* Cs2LaYO4 [P2/m]: revTPSS volume of the conventional unit cell 158.5 Å³, number of atoms in the cell 8, volume per atom 19.81 Å³
* Sr2AuO2I [R-3m]: vdW-DF2 volume of the conventional unit cell (hexagonal axes, 18 atoms) 480.9 Å³
* Ag2CuPS4 [Pmn2_1]: HSE06 volume of the conventional unit cell (16 atoms) 325.1 Å³, volume per atom 20.32 Å³
* Heusler ScCu2Ga [Fm-3m]: r2SCAN volume of the conventional unit cell 230.4 Å³, number of atoms in the cell 16, volume per atom 14.40 Å³
* MgCdSe2 [R3m]: r2SCAN volume of the conventional unit cell (hexagonal axes) 330.2 Å³, number of formula units Z 3, volume per atom 27.52 Å³
* LuNiF5 [C2/c]: r2SCAN volume of the conventional unit cell 387.2 Å³, number of formula units Z 4, volume per atom 13.83 Å³
* Co2GeSi [P21]: LDA volume of the conventional unit cell (8 atoms) 87.44 Å³
* CuAg3Au2 [P-1]: r2SCAN volume of the conventional unit cell (12 atoms) 197.5 Å³
* Sc2GeS4 [R-3m]: r²SCAN+D3(BJ) volume of the conventional unit cell (hexagonal axes) 474.8 Å³, number of atoms in the cell 21
* ordered Ba2AgAs0.5P0.5 [P2/m]: HISS volume of the conventional unit cell 324.2 Å³, number of atoms in the cell 8
* BaCaZr2O6 [I-42m]: rigid-ion Morse (force field) volume of the conventional unit cell 280.6 Å³, number of atoms in the cell 20, volume per atom 14.03 Å³
* Ga3AlAs4 [Cc]: GFN1-xTB (tight binding) volume of the conventional unit cell 748.8 Å³, number of atoms in the cell 32
* Fe4O5 [Cmcm]: revTPSS volume of the conventional unit cell (36 atoms) 349.9 Å³
* KMnCl4 [R-3]: PBE volume of the conventional unit cell (hexagonal axes) 1552 Å³, number of formula units Z 9
* GaAlNSb [Pmc2_1]: PBEsol volume of the conventional unit cell 145.2 Å³, number of atoms in the cell 8
* Rb3BiNp2O9 [P-3m1]: r²SCAN+U volume of the conventional unit cell 244.5 Å³, number of formula units Z 1, volume per atom 16.30 Å³